W2GeSi3 [Cmmm, #65] by PET-OMAD-S (machine-learned potential) → conventional cell volume 330.4 Å³, number of formula units Z 4
LaNi2Si [R-3m, #166] by rVV10 → unit cell volume (hexagonal axes, 12 atoms) 214.7 Å³
Ce3ZnS6 [Cmc2_1, #36] by r2SCAN meta-GGA → conventional cell volume (Z = 4) 976.4 Å³
Co2Ag [P-3m1] by DFT (PBEsol) → conventional cell volume 75.68 Å³, number of formula units Z 2
ReMn2CuSi5 [Imm2, #44] by r2SCAN meta-GGA → unit cell volume (Z = 2) 212.4 Å³, volume per atom 11.80 Å³
Sr2Cu2HgO2Se2 [I4/mmm, #139] by r2SCAN+rVV10 → volume of the conventional unit cell (18 atoms) 332.3 Å³
RhTe6I3 [R-3c, #167] by r2SCAN+rVV10 → unit cell volume (hexagonal axes) 2061 Å³, number of atoms in the cell 60
InGaAsSb [Ima2, #46] by r2SCAN meta-GGA → cell volume V 919.1 Å³, number of formula units Z 8, volume per atom 28.72 Å³
Mg2Er [I4_1/amd, #141] by MS-PBEl → conventional cell volume 322.4 Å³, number of atoms in the cell 12
HgGeO3 [R-3c, #167] by MACE-MPA-0 (machine-learned potential) → unit-cell volume (hexagonal axes, Z = 6) 340.8 Å³, volume per atom 11.36 Å³
Zn3MgO [Pm-3m, #221] by r2SCAN+rVV10 → cell volume (5 atoms) 75.57 Å³
AlTh3Br3 [Pm-3m, #221] by DFT (PBEsol) → unit cell volume (7 atoms) 209.5 Å³
GeSnN2 [R-3m, #166] by r2SCAN+rVV10 → unit-cell volume (hexagonal axes, 12 atoms) 154.0 Å³
Ti2NbSn [P4/mmm, #123] by DFT (PBEsol) → unit-cell volume (4 atoms) 70.58 Å³, volume per atom 17.65 Å³
cubic NaBH4 [F-43m, #216] by r2SCAN meta-GGA → unit cell volume (Z = 4) 221.0 Å³
wurtzite GaSb by r2SCAN+rVV10 → conventional cell volume 113.7 Å³, number of formula units Z 2